| Formula | Symmetry | System | Theory | Remark | Result |
|---|---|---|---|---|---|
| CaAs2O6 | P-31m | interstitial O | r2SCAN with HSE06 band edges | further charges may be stable | charge-state transition level (+/0) referenced to the VBM 1.72 eV; charge-state transition level (+/0) under the CBM 3.99 eV |
| LiAgF₆ | R3̄ | - | DFT (r2SCAN) | - | electron DOS mass mde 25 m0; electron effective density of states (Nc) at room temperature 3.1e+21 cm⁻³; CB1–CB2 separation 0.00 eV; hole mass 4.7 m0; hole DOS mass mdh 13 m0; hole effective density of states (Nv) at room temperature 1.2e+21 cm⁻³ |
| Y5Rh2Au | I4/mcm | - | DFT (r2SCAN) | - | total DOS at the Fermi energy calculated with SOC 0.61 per eV per atom |
| ordered Hf₁.₅Zr₀.₅Co | Fmm2 | - | DFT (r2SCAN) | - | magnetization M 0.0 μ_B/atom |
| Fr₅NpO₆ | C2/m | - | r2SCAN+rVV10 | - | distance between the nearest neptunium and oxygen atoms 2.02 Å; distance between the nearest francium and oxygen atoms 2.95 Å |
| VCrB₂ | Amm2 | - | DFT (r2SCAN) | - | Im ε_inter at ħω = 0.5 eV 50; Im ε_inter at ħω = 0.75 eV 37; Im ε_inter at ħω = 1 eV 33; Im ε_inter at ħω = 1.25 eV 31; Im ε_inter at ħω = 1.5 eV 30; Im ε_inter at ħω = 2 eV 20 |
| Cu₂BS₃ | Cc | - | DFT (r2SCAN) | - | copper phonon band centre 145 cm-1; boron phonon band centre 544 cm-1; sulfur phonon band centre 308 cm-1 |
| Co₃(SeO₃)₃·H₂O | P1̄ | - | r2SCAN+U | - | magnetization M 0.0 μ_B/atom |
| UP₂O₈I | C2/m | - | DFT (r2SCAN) | - | distance between the nearest phosphorus and oxygen atoms 1.51 Å; distance between the nearest uranium and oxygen atoms 2.14 Å; distance between the nearest oxygen and iodine atoms 2.19 Å |
| WCo₄Al₃ | I4/mmm | - | DFT (PBEsol) | - | density of states within about 0.2 eV of the Fermi energy 0.524 states/eV per atom; spin polarisation near the Fermi level 15.11 %; maximum spin magnetic moment on a single atom 0.724 μ_B; MAE (positive for easy axis) 0.029 meV per atom; uniaxial magnetocrystalline anisotropy constant Ku (positive for easy axis) 0.389 MJ/m³; mL (most magnetic element) 0.035 μ_B |
| NaMn₂Cl₅ | Cmcm | - | r2SCAN+U+rVV10 | - | hull distance 143 meV per atom; ρ 2.28 g/cc |
| TiRuCoP₂ | I4̄m2 | - | PET-OMat-S (machine-learned potential) | without LO-TO splitting | ω_max(Γ) 550 cm-1 |
| Ag(111) on VSi2(11−21) (C40 structure) | - | - | r2SCAN+rVV10 | - | work of interfacial separation per unit area 2.13 J/m²; metal–substrate work of adhesion Wa (not exceeding 2σ_metal) 2.13 J/m²; equilibrium contact angle 44 °; interfacial distance 2.13 Å |
| KNpF₆ | Fm3̄m | - | DFT (r2SCAN) | - | Np spin moment magnitude (with SOC) 1.65 μ_B; spin contribution to the total magnetic moment with SOC 1.89 μB per formula unit |
| CdZn5Te6 | P3m1 | neutral Te vacancy (site 5 of 6), 36-atom cell, from the pure elements | hybrid DFT (HSE06) | doubtful: it includes the strain energy of another functional's geometry | defect formation energy 3.3 eV |
| C₁₄H₁₅NOS | Pc | - | r2SCAN+rVV10 | - | B/G 2.45; longitudinal speed of sound 3.81 km/s; transverse sound velocity 1.96 km/s; mean sound velocity vm 2.20 km/s; characteristic Debye temperature Θ 310 K; amorphous limit of the lattice thermal conductivity 0.97 W m-1 K-1 |